FeP2TeO8 (space group P-1) by r²SCAN+U → volume per atom 14 Å³ per atom